Computed values

r²SCAN+rVV10 predicts that monoclinic ZnNaRbS2 (#15) has a heat of formation of -1.21 eV/atom.